Computed values

[r2SCAN with HSE06 band edges] triclinic AgZn3GaS5 in P1, zinc-on-silver antisite (ZnAg), 1a position (0, 0, 0), optimal growth conditions for forming this defect: defect formation energy with E_F halfway between the VBM and CBM = 0.20 eV
[r2SCAN] orthorhombic Cu2CdSnSe2S2 in Fmm2: average phonon frequency = 158 cm^-1, Debye temp. (from avg. phonon frequency) = 303 K, largest gap in the vibrational density of states (VDOS) = 22 cm^-1, zero-point energy correction = 29.4 meV atom⁻¹, specific heat c_v at 298 K = 0.323 J g⁻¹ K⁻¹
[r2SCAN+rVV10] monoclinic Rb4NaVWO4F8 in Cm: incompressibility = 39 GPa
[r2SCAN] monoclinic Pd7Au3 (100) in C2/m: specific surface energy = 1.60 J m-2